Formula  Symmetry  Theory  Unit cell volume [Å³]  Number of formula units Z  Volume per atom [Å³]
Cd3ZnTe4  P-43m  PBE+D3(BJ)  260.9  1  32.62